First-principles data

Zn5Ag7Sc (Imm2) by DFT-r2SCAN => 3d-projected local density of states at the Fermi level per eV per scandium atom 1.59, 4d-projected local density of states at the Fermi level per eV per silver atom 0.046, 3d-projected local density of states at the Fermi level per eV per zinc atom 0.007
Sn2Zn2As3P (C2) by r2SCAN+rVV10 => CBM effective mass 0.05 m0
AlZn2MgBa (I4mm) by DFT-r2SCAN => Ba 5p orbital occupancy per atom 6.0, occupied Ba 5p band center relative to the Fermi level -13.57 eV, Zn 3d orbital occupancy per atom 10, occupied Zn 3d band center relative to the Fermi level -7.35 eV, Al 3p orbital occupancy per atom 3.4, occupied Al 3p band center relative to the Fermi level -2.00 eV
SnNiY (Pnma) by DFT-r2SCAN => real part of the dielectric constant at a wavelength of 633 nm 1.6, ε2 at 633 nm 15
Cs2NaLiSe2 (Ibam) by r2SCAN+rVV10 => unsigned quadrupole coupling constant (QCC) of Na 1.96 MHz, Na NQR frequency ν_NQR (highest line) 1.03 MHz, lithium electric field gradient (Vzz) 0.053 ×10²¹ V/m², EFG asymmetry (Li) 0.77, unsigned quadrupole coupling constant (QCC) of Li 0.051 MHz, Li NQR frequency ν_NQR (highest line) 0.028 MHz
Co2LaSiP (I4mm) by r2SCAN+SOC => magneto-crystalline anisotropy energy density K_MCA -1.28 MJ/m³, spin part of the magnetisation 0.23 T
InGa3P2Bi2 (Amm2) by optB86b-vdW => density of electronic states g(E) within roughly 0.4 eV on either side of the Fermi level 0.132 states/eV per atom
P63/mmc MoS2(0001) on R-3m CdCN2(11-20) by r2SCAN+rVV10 with HSE06 band edges => valence-band offset (MoS2 minus CdCN2) -0.41 eV, conduction-band offset (MoS2 minus CdCN2) -2.56 eV
RhPd6Ag (P4/mmm) by DFT-r2SCAN => mean net atomic charge of Rh from Bader analysis 0.16 e, mean net atomic charge of Pd from Bader analysis -0.05 e, mean net atomic charge of Ag from Bader analysis 0.13 e
fcc Cu (110) on a cubic In2O3 (110) substrate by r2SCAN+rVV10 (remark: this method failed a lab check: work of separation) => work of separation 2.05 J/m^2
NpCs2Br4Cl2 (C2/m) by r2SCAN+rVV10 => effective mass of holes in the a direction 22 m0, effective mass of holes in the b direction 46 m0
Cu2AsS3 (Cmc21) by DFT-r2SCAN => compression modulus 61 GPa
chalcopyrite MgGeP2 (001)/γ-Mg2GeO4 (110) junction, fit 2 by r2SCAN+rVV10 with HSE06 band edges => valence-band offset (MgGeP2 minus Mg2GeO4) 2.71 eV, conduction-band offset (MgGeP2 minus Mg2GeO4) -0.453 eV
In3PtPd2Ti3 (P-62m) by DFT-r2SCAN => average volume per atom 18 Å³ per atom
Al2ZnGeN4 (I-42m), neutral Zn vacancy defect, μ_Zn at the Zn-rich limit by DFT-r2SCAN => defect formation energy 5.4 eV
BeLiP (P4/nmm), P vacancy defect by r2SCAN with HSE06 band edges => no. of unpaired electrons for defect charge +1 0.00, no. of unpaired electrons for defect charge 0 1
InCu2BSe4 (I-42m) by r2SCANh => computed min. direct gap 0.76 eV, computed band gap in the presence of spin-orbit coupling 0.70 eV, theoretical density 5.81 g/cm^3, energy relative to competing phases 27 meV atom⁻¹
In5P2As3 (C2), (100)-oriented surface, 14.2-Å-thick slab by DFT-r2SCAN => surface electron affinity 3.8 eV
Ga2Na2GeO6 (C2/m), Ga-on-Na antisite defect by r2SCAN with HSE06 band edges (remark: further charges may be stable) => transition level (+2/0) above Ev 3.38 eV, transition level (+2/0) below Ec 1.77 eV
SnGaIn2Ba (Imm2) by DFT-r2SCAN => real part of the dielectric constant at a wavelength of 633 nm 1.8, ε2 at 633 nm 26
SiGe (C2/m), (001)-oriented surface, hydrogen-terminated film, 20.1 Å thick by DFT-PBEsol (remark: doubtful: the cell's symmetry or starting geometry may have kept it from a lower structure) => surface ionization potential (IP) 4.5 eV
In3AlNP3 (Cm), +3.6% shear strain between [001] and [010] by GFN1-xTB (tight binding) => lowest ω_opt(Γ) (< 0 if imaginary) 42.17 cm⁻¹
Sc4SeS3 (Pm-3m) by DFT-r2SCAN => CIE L* 83, a* (CIELAB colour) -6, CIELAB yellow-blue coordinate b* 51, C*ab 51
HgGa2Se2 (R-3m) by DFT-r2SCAN => CBM effective mass 0.15 m0